Mo3VSe4Te4 (Pm), -3% uniaxial strain along [010] by rev-vdW-DF2 -> density of states within about 0.4 eV of the Fermi level 0.416 states/eV per atom, energy relative to the unstrained cell 7.262 meV/atom, uniaxial stress, positive in tension -3.491 GPa
antiperovskite Co3InN by GAM -> density of states within about 0.4 eV of the Fermi level 0.812 states/eV per atom, spin polarisation near the Fermi level -69.32 %, largest spin moment on one atom 1.136 μB
orthorhombic Ti2Rh2CoNi3 (Fmmm) by r2SCAN+rVV10 -> density of states within about 0.4 eV of the Fermi level 0.557 states/eV per atom, spin polarisation near the Fermi level -47.82 %, largest spin moment on one atom 1.566 μB, energy of mixing from TiRhCo2 and TiRhNi2 in the P4/mmm structure -23.89 meV/atom
La2YAlN (P4/mmm) by HSE06 -> density of states within about 0.4 eV of the Fermi level 0.351 states/eV per atom